Simulation summary

formula & symmetry & method & bulk modulus B [GPa] \\
\hline
rhombohedral BaMg₂Au₂Sn₂ & #166 & r2SCAN meta-GGA & 54 \\
LaFe2Ga & P63/mmc & HSE06 hybrid DFT & 68 \\